At the r2SCAN level, KNa2ZnF6 [P21/c] shows a mean Bader basin volume (K) of 19.4 Å³, a mean Bader basin volume (Na) of 8.5 Å³, a mean Bader basin volume (Zn) of 7.4 Å³ and a mean Bader basin volume (F) of 15.6 Å³. At the r2SCAN level, Zn3Au2Cu3 [Pmmm] shows a nearest neighbours (Cu–Zn) of 2.66 Å, a nearest neighbours (Cu–Au) of 2.67 Å and a nearest neighbours (Au–Zn) of 2.68 Å. At the r2SCAN level, Mo2VSi6 [C222] shows a shear modulus of 169 GPa, a Young's modulus of 398 GPa, a Poisson ratio of 0.18, a density of 5.82 g/cm³, a hydrostatic bulk modulus of 204 GPa and a universal anisotropy index of 0.02. According to r2SCAN+rVV10 with dielectric-dependent hybrid r2SCAN band edges, cubic zinc telluride (110) with a cubic cadmium selenide (110) overlayer has a valence offset (film less substrate) of -0.92 eV. As measured, the interface of ZnTe with CdSe has a valence band offset of 0.64 eV (in size). According to r2SCAN, HgCs2Se2 [C2/m] ((001) biaxial strain, ε = +2.4%) has a hole mass (harmonic mean over directions) of 1.198 m_e, an energy relative to the unstrained cell of 3.792 meV/atom and a mean in-plane stress, positive in tension of 0.587 GPa. At the r2SCAN level, SnHfO4 [I-4m2] (temp. 600 K) shows a median speed (heat carriers along the best direction) of 2.3 km/s and a median lifetime (heat carriers along the best direction) of 6.2 ps. At the r2SCAN level, CdNi4Li [F-43m] shows a mean Bader charge (Li) of 0.87 e, a mean Bader charge (Ni) of -0.28 e and a mean Bader charge (Cd) of 0.26 e. At the PBEsol level, TiSi [P4/mmm] shows a volume of 15 Å³ per atom. According to r2SCAN, ScGe2TaO8 [I-4m2] has a lowest optical phonon at the zone centre (negative if imaginary) of 110.1 cm⁻¹, a mean lattice thermal conductivity at 300 K of 9.056 W/(m K), a lattice thermal conductivity across the c axis at 300 K of 8.602 W/(m K), a lattice thermal conductivity along the c axis at 300 K of 9.962 W/(m K) and a mean lattice thermal conductivity at 300 K with a single isotope of each element of 9.103 W/(m K). According to HSE06 with spin–orbit coupling, Mg3BN3 [P4/mmm] has a undoped Seebeck coefficient with scattering by density of states (900 K) of -664 μV/K. According to r2SCAN+rVV10 with HSE06 band edges, orthorhombic Bi2MoO6(100) with a monoclinic lanthanum disilicate (011) overlayer has a valence offset (film less substrate) of -0.28 eV and a conduction offset (film less substrate) of 3.62 eV. At the vdW-DF-C09 level, Pb2MgI6 [C2/m] shows a calculated smallest direct gap of 2.737 eV. According to r2SCAN+rVV10, C20H14O2 [P-1] has an energy above hull of 155 meV/atom, a cohesive energy of 5.46 eV/atom and a density of 1.48 g/cm³. At the r2SCAN level, RuAsP [Pmn21] shows an energy above hull of 6 meV/atom, a cohesive energy of 4.75 eV/atom and a density of 7.30 g/cm³. In the lab, RuAsP (loellingite, Pnnm) shows a density of 7.41 g/cm³ (298 K). According to r2SCAN, Al3ZnLa3 [C2/m] has a nearest neighbours (Zn–Al) of 2.62 Å, a nearest neighbours (Al–Al) of 2.64 Å and a nearest neighbours (La–Al) of 3.23 Å. According to r2SCAN with spin–orbit coupling, hole carriers in AlRh5Sc2B2 [P4/mbm] (remark: The undoped crystal's own electrons and holes change the coefficient by 10 μV/K or more up to 10²¹ per cm³ at 300 K, up to 10²¹ at 600 K and up to 10²¹ at 900 K, and the second set's often at heavier doping and lower temperature too. Those values hang on the overlap, and on giving electrons and holes the same relaxation time. r2SCAN can close a real gap. HSE06 gives these bands no gap) has a Seebeck coefficient at 300 K (doping 1e+18 per cm³) of 26 μV/K, a Seebeck coefficient at 300 K (doping 1e+19 per cm³) of 26 μV/K, a Seebeck coefficient at 300 K (doping 1e+20 per cm³) of 25 μV/K and a Seebeck coefficient at 300 K (doping 1e+21 per cm³) of 22 μV/K.